{"compound": "triclinic HSeF", "space_group": "P1", "method": "HSE06 hybrid DFT", "calculated energy gap [eV]": 0.00}
{"compound": "orthorhombic Zn5Os2Mg", "space_group": "Amm2", "method": "r2SCAN meta-GGA", "calculated energy gap [eV]": 0.00}
{"compound": "trigonal FeDyTeO6", "space_group": "P-31c", "method": "HSE06 hybrid DFT", "remark": "4f levels left out", "calculated energy gap [eV]": 3.87}
{"compound": "trigonal Zn2MgN2", "space_group": "P-3m1", "system": "+1% equibiaxial strain in (0001)", "method": "HSE06 hybrid DFT", "calculated energy gap [eV]": 1.47}
{"compound": "monoclinic Dy2PmNa3Te6", "space_group": "C2/m", "method": "HSE06 hybrid DFT", "remark": "4f levels left out", "calculated energy gap [eV]": 1.74}
{"compound": "AlSiP", "space_group": "P3m1", "method": "DFT-LDA", "calculated energy gap [eV]": 0.87}
{"compound": "tetragonal NiCoScB2", "space_group": "I-4m2", "method": "r2SCAN meta-GGA", "calculated energy gap [eV]": 0.00}
{"compound": "orthorhombic Sn2SeS", "space_group": "Pmc2_1", "method": "optB86b-vdW", "calculated energy gap [eV]": 0.59}
{"compound": "C28H22O2S4", "space_group": "P21/c", "method": "HSE06+D3(BJ)", "remark": "doubtful: the cell isn't fully relaxed", "calculated energy gap [eV]": 1.81}
{"compound": "TaAu5", "space_group": "C2/m", "method": "r2SCAN+D3(BJ)-ATM", "calculated energy gap [eV]": 0.00}
{"compound": "BiSeBr", "space_group": "R3m", "method": "HSE06+D3(BJ)", "calculated energy gap [eV]": 1.82, "measured": "BiSeBr (Pnma): optical gap = 1.54 eV (light polarised E perpendicular to c)"}
{"compound": "CsLi2BiBr6", "space_group": "R-3", "system": "-0.5% biaxial strain in the (10-10) plane", "method": "HSE03", "calculated energy gap [eV]": 4.03}